* ZrFeP in Pnma: DFT-r2SCAN energy above hull 22 meV/atom, cohesive energy 5.60 eV/atom, states at Fermi level 0.41 per eV per atom, unenhanced Sommerfeld coefficient 2.91 mJ/(mol K²), density 6.77 g/cm³
* Y2Co8SiGe in Immm: PBEsol+DMFT electronic heat capacity coefficient γ 164.3 mJ/(mol K²)